crystal, space group, system, theory, remark, result
PtRhCu2, Cmmm, -, OFR2, -, density of states within about 0.2 eV of the Fermi level 1.419 states/eV per atom; mean Fermi velocity 2.725 10⁵ m/s
Ga2WTi5, I4/mmm, -, DFT (PBEsol), -, elastic constant C44 80.25 GPa; Poisson's ratio (Hill average) 0.333; longitudinal speed of sound in a polycrystal 5.350 km/s; transverse speed of sound in a polycrystal 2.680 km/s; elastic Debye temperature 357.9 K
EuSO5H, P2_1/c, -, DFT (r2SCAN), -, "electrons per atom (filled shells, S 3p) 1.2; band centre from the valence band top (filled shells, S 3p) -6.21 eV; electrons per atom (filled shells, O 2p) 4.8; band centre from the valence band top (filled shells, O 2p) -2.71 eV"
MnLiAgAsTe4, I-4, -, DFT (PBEsol), -, formation energy -0.10 eV/atom
SiB2O5, P212121, interstitial H, "r2SCAN, against HSE06's band edges", -, "defect's donor level, below the conduction-band bottom 4.23 eV; defect's acceptor level, above the valence-band top 4.62 eV; defect's deepest level, from the nearer band edge 4.23 eV; formation energy of interstitial H⁺ at the valence-band top, from H2 gas -2.35 eV"
Zn4Au9, I4/m, -, DFT (r2SCAN), -, states at the Fermi level per eV per atom of its element (Au 5d) 0.077; states at the Fermi level per eV per atom of its element (Zn 3d) 0.005
GaCuRh2, P4/mmm, -, DFT (r2SCAN), -, width of hyperbolic range 0.00 eV; mean interband ε2 from 800 to 2500 nm 34
W2CuLaO8, P-1, -, DFT (r2SCAN), -, hole mass (at 8° from b) 2.9 m_e; hole mass (at 7° from the normal to the bc plane) 4.1 m_e; hole mass (at 9° from the normal to the ab plane) 18 m_e
TaTi3N4, Pm-3m, -, DFT (r2SCAN), -, formation energy -1.74 eV/atom
PbSi5, C2/m, "biaxial ε∥ = +1.2%, (001) plane", PET-OMAD-S (machine-learned potential), -, lowest optical phonon at the zone centre (negative if imaginary) 39.92 cm⁻¹
"Hf–Ti–Te–O glass (6 at.% Hf, 2.3 at.% Ti, 25 at.% Te and 66.7 at.% O)", -, -, r2SCAN+rVV10, a learned potential made the glass; this method failed its lab check; its conductivities tend to be low, Allen-Feldman thermal conductivity (100 K) 0.296 W/(m K); Allen-Feldman thermal conductivity (150 K) 0.386 W/(m K); Allen-Feldman thermal conductivity (200 K) 0.450 W/(m K); Allen-Feldman thermal conductivity (250 K) 0.496 W/(m K); Allen-Feldman thermal conductivity (400 K) 0.572 W/(m K); Allen-Feldman thermal conductivity (500 K) 0.596 W/(m K)
NO2AsF6, C2/m, -, r2SCAN+rVV10, -, electron mass (along a) 17 m_e; electron mass (along b) 21 m_e
YMgInS4, Imma, "In on Mg's site, in the growth that favours it most", r2SCAN with HSE06 band edges, further charges may be stable, formation energy with Fermi level in mid gap -0.89 eV
beta-Pd3Mg(110) surface, -, 2 Pd termination above MgPd, DFT (r2SCAN), -, work function 4.52 eV
In2CdGeN4, Pmn2_1, -, r2SCAN+rVV10, -, volume 14.2 Å³/atom
Mg2CaN2, P-3m1, p-type transport, r2SCAN + SOC, -, highest power factor over relaxation time (300 K) 21 ×10¹⁰ W/(m K² s); highest power factor over relaxation time (600 K) 55 ×10¹⁰ W/(m K² s); highest power factor over relaxation time (900 K) 85 ×10¹⁰ W/(m K² s)